DFT results

* Zn3In2 [R-3m, No. 166], at the lattice parameters of Li3In2: PBEsol ρλ product along [001] 5.942 10⁻¹⁶ Ω m²
* KNbO2(OH)2 [Ama2, No. 40]: r²SCAN mean atomic volume 10.9 Å³/atom
* La3Pt2 [R-3, No. 148]: r²SCAN E_f -1.05 eV per atom
* Li2CO3 [C2]: r²SCAN shear modulus μ 16.2 GPa, Young's modulus 43 GPa